First-principles data

[r²SCAN+rVV10] CaSrBa2Te4 in P2/m, T/K = 300: lattice thermal conductivity within one 100 nm grain (a) = 2.8 W/(m K), lattice thermal conductivity within one 100 nm grain (b) = 3.1 W/(m K), lattice thermal conductivity within one 100 nm grain (c) = 3.0 W/(m K)
[DFT-r2SCAN] Pt5Pd4 in Immm: states at the Fermi level = 1.86 per eV per atom
[r²SCAN+rVV10] MoW7Se16 in P-6m2, T/K = 300: frequency below which heat is carried (50%) = 59 cm-1, frequency below which heat is carried (90%) = 103 cm-1
[r²SCAN+SOC] PdMgF6 in P-31c, mobile electrons: Seebeck coefficient at 300 K (doping 1e+18 per cm³) = -768 μV/K, Seebeck coefficient at 300 K (doping 1e+19 per cm³) = -569 μV/K, Seebeck coefficient at 300 K (doping 1e+20 per cm³) = -372 μV/K, Seebeck coefficient at 300 K (doping 1e+21 per cm³) = -180 μV/K
[r²SCAN+rVV10] hexagonal LaSeF(0001) grown on orthorhombic Cd2GeAs4(100): work of separation = 0.739 J/m², shortest distance across = 2.37 Å, interface dipole = -0.219 eV
[r²SCAN+U] MnBiGeO5 in C2/c: quadrupole coupling size (Mn) = 11.8 MHz, highest NQR line (Mn) = 3.32 MHz, field gradient Vzz (Ge) = 2.22 ×10²¹ V/m², field gradient's asymmetry (Ge) = 0.66, quadrupole coupling size (Ge) = 10.5 MHz, highest NQR line (Ge) = 1.69 MHz
[DFT-PBEsol] AgRbH2I4 in I222: formation energy = -0.6 eV per atom
[r²SCAN+rVV10] BiSbTe3 in P2_1/m, temperature: 300: lattice thermal conductivity along c at 300 K by the Boltzmann equation in r2SCAN = 0.65 W/(m K); vs experiment: BiSbTe3 (R-3m): thermal conductivity = 1 W/(m K) (lattice part, p-type)
[r²SCAN shifted to the HSE06 gap] RbBS3 in P2_1/c: onset of direct absorption at 1 per μm = 3.72 eV, calculated onset above band gap = 0.25 eV, direct absorption at 589 nm = 0.00 per μm
[DFT-r2SCAN] IrRuY in Imma: log moment slope with log volume = 9.17, hydrostatic bulk modulus = 193 GPa
[r²SCAN+U+rVV10] Sr3CuO2(O2)2 in P21/c: shear modulus = 36 GPa, Young's modulus = 96 GPa
[r²SCAN+rVV10] a-As49Se11Te40 (remark: a learned potential made the glass): density = 5.19 g/cm³
[DFT-PBEsol] GaInBa2O5 in Cm, +1% (001) biaxial strain, out-of-plane dimension fixed: electron effective mass = 0.31 electron masses
[r²SCAN+rVV10] Pu2PdKSe4 in Cmcm: electrons per atom (filled shells, K 3p) = 6.0, band centre from the Fermi level (filled shells, K 3p) = -14.00 eV, electrons per atom (filled shells, Pd 4d) = 9.1, band centre from the Fermi level (filled shells, Pd 4d) = -2.52 eV, electrons per atom (filled shells, Pu 6d) = 2.2, electrons per atom (filled shells, Pu 5f) = 5.3
[DFT-r2SCAN] InNi4La2Si3 in P-4m2: electrons per atom (filled shells, La 5d) = 2.3, band centre from the Fermi level (filled shells, La 5d) = -2.76 eV, electrons per atom (filled shells, La 4f) = 0.2, band centre from the Fermi level (filled shells, La 4f) = -1.88 eV, electrons per atom (filled shells, Ni 3d) = 8.9, band centre from the Fermi level (filled shells, Ni 3d) = -2.00 eV
[r²SCAN+rVV10] URb6S6 in R-3: formation energy = -1.5 eV per atom
[DFT-r2SCAN] Mg2GeS4 in I-42m: bulk over shear modulus = 2.43, longitudinal sound speed = 4.78 km/s, transverse sound speed = 2.46 km/s, mean sound speed = 2.76 km/s, Debye temperature = 284 K, minimum lattice thermal conductivity = 0.65 W/(m K)
[BSE on r²SCAN] Hg3SiS2F6 in P-3m1: linear dichroism of the F K edge = 0.311 Mb, depth of the F K edge's first peak under the conduction band by the Bethe-Salpeter equation = -0.1 eV
[DFT-r2SCAN] Au3Mg5 in I4/mcm: volume = 19 Å³ per atom
[DFT-r2SCAN] Al2Pd9Zr in P4/mmm: field gradient Vzz (Zr) = 0.02 ×10²¹ V/m², field gradient Vzz (Al) = 0.01 ×10²¹ V/m²
[PBEsol+DMFT] NiAuS2 in P2/c: largest lasting moment of a d shell in the paramagnet = 0.276 μB, largest instantaneous moment of a d shell = 1.140 μB, mass enhancement of the quasiparticles = 1.391
[DFT-r2SCAN] Ir2MgLa2 in C2/c: volume = 23 Å³ per atom
[DFT-r2SCAN] HfPd2Zn2 in C2/c: states at the Fermi level per eV per atom of its element (Hf 5d) = 0.72, states at the Fermi level per eV per atom of its element (Pd 4d) = 0.18, states at the Fermi level per eV per atom of its element (Zn 3d) = 0.008
[HSE06+SOC] GaVO4 (gallium vanadate) in Cmcm, mobile electrons: Seebeck coefficient at 900 K (doping 1e+18 per cm³) = -879 μV/K, Seebeck coefficient at 900 K (doping 1e+19 per cm³) = -680 μV/K, Seebeck coefficient at 900 K (doping 1e+20 per cm³) = -482 μV/K, Seebeck coefficient at 900 K (doping 1e+21 per cm³) = -284 μV/K